DFT results

At the HSEsol level, cubic MgAuSb in F-43m, No. 216 (+1% biaxial strain in the (001) plane) shows a computed energy band gap of 0.00 eV. At the HSEsol level, rhombohedral boron carbide shows a ΔE_f of -0.03 eV per atom. In the lab, B4C (R-3m) shows a formation enthalpy of -17.1 kcal/mol, or -0.148 eV/atom (298 K). According to DFT-HSE06, tetragonal PaUO4 in I4_1/amd, No. 141 has a computed energy band gap of 0.49 eV. At the r2SCAN with spin–orbit coupling level, monoclinic KPt3AlO8 in Cm, No. 8 shows a spin-splitting energy ΔE (VB) of 34 meV and a conduction-band spin splitting of 88 meV. According to r2SCAN+rVV10, glassy (Si0.35Zr0.15Te0.5)O2 (remark: a learned potential made the glass) has a material density of 4.40 g/cm3. According to r2SCAN+rVV10, trigonal chromium diselenide in P-3m1, No. 164 has a wavenumber shift per unit pressure of the highest-lying mode of 6.2 cm-1/GPa, a γ_i of the highest-frequency mode of 1.11, a lowest mode Grüneisen constant from 50 cm-1 upwards of 0.7 and a B of 46 GPa. According to SCAN, Sr2Hg3CdO6 in C2/m has a ΔE_f of -1.50 eV per atom. According to DFT-HSE06, trigonal NaTlNpCl6 in P-31c, No. 163 has a computed energy band gap of 2.96 eV. At the r2SCAN+rVV10 level, glassy Si0.505N0.495:H (5 at.% H, 2.860 g/cc) (remark: a learned potential made the glass) shows an optical dielectric constant of 5.92 and a total static dielectric constant of 10.2. According to r2SCAN+rVV10, Cd3AsCl3 in Pnma has a conduction-band effective mass of 0.23 m₀. At the DFT-r2SCAN level, La3Au9Ga2 in Immm shows a width of the photon-energy range with hyperbolic dispersion of 0.00 eV and a mean imaginary part of the interband dielectric function from 800 to 2500 nm of 50. At the DFT-r2SCAN level, rhombohedral CaPdF6 in R-3, No. 148 shows a wavenumber shift per unit pressure of the highest-lying mode of 1.2 cm-1/GPa, a γ_i of the highest-frequency mode of 0.04, a lowest mode Grüneisen constant from 50 cm-1 upwards of -0.49 and a B of 20 GPa. At the DFT-PBEsol level, NbPd2 in Immm (-3% biaxial strain in the (100) plane) shows a lowest Γ-point phonon frequency excluding acoustic modes (imaginary reported as negative) of 148.6 cm-1. According to DFT (LDA), ThCr2Si2-type NpCo2Si2 (remark: not the ground state) has an electronic density of states near the Fermi level (within about 0.2 eV) of 1.946 states/eV per atom, a spin polarisation in the vicinity of the Fermi level of 67.90 % and a largest single-site spin moment (m_max) of 3.038 μB. According to DFT-r2SCAN, tetragonal SrPdAuIn2 in P4/nmm, No. 129 has a ⟨V_Bader⟩(Sr) of 20.4 Å^3, a ⟨V_Bader⟩(Pd) of 24.4 Å^3, a ⟨V_Bader⟩(Au) of 31.2 Å^3 and a ⟨V_Bader⟩(In) of 22.7 Å^3. According to DFT-r2SCAN, triclinic NaCuPd2F8 in P-1, No. 2 has a ΔE_f of -1.78 eV per atom. According to DFT-r2SCAN, cubic Sr4Cu in Pm-3m, No. 221 has a V_zz at the Cu nucleus of 0.00 ×10²¹ V/m². At the vdW-DF level, rhombohedral MoV2S6 in R-3, No. 148 (remark: without LO-TO splitting) shows a highest phonon wavenumber at q = 0 (without LO–TO splitting) of 397 cm-1. At the r2SCAN with HSE06 band edges level, the N(O) defect in pretulite (scandium phosphate) (in the growth that favours it most) shows an energy of defect formation with the Fermi level at the gap centre of 1.54 eV. According to DFT-r2SCAN, Np2PON in P3m1 has a B/G of 1.68, a longitudinal sound velocity of 4.85 km/s, a transverse sound velocity of 2.79 km/s, an average elastic wave velocity v_m of 3.10 km/s, a characteristic Debye temperature Θ of 360 K and a κ_ph,min of 0.88 W/(m·K). According to DFT-r2SCAN, TaN in P-62m (remark: without LO-TO splitting) has a highest phonon wavenumber at q = 0 (without LO–TO splitting) of 696 cm-1. According to HSE12s, Ru2NiAl3 in P4/mmm has a cell volume per atom of 12.7 A^3/atom. According to DFT-r2SCAN, hexagonal BaMgGe in P6_3/mmc, No. 194 has a size of the Mg NMR quadrupolar coupling C_Q of 17.2 MHz, a highest nuclear quadrupole resonance frequency of magnesium of 5.17 MHz, a V_zz at the Ge nucleus of 0.43 ×10²¹ V/m², a η of the EFG at Ge of 0.00, a size of the Ge NMR quadrupolar coupling C_Q of 2.06 MHz and a highest nuclear quadrupole resonance frequency of germanium of 0.343 MHz. According to DFT-r2SCAN, tetragonal strontium carbide in I4/mmm, No. 139 has a largest ω_LO among the polar modes of 346 cm-1.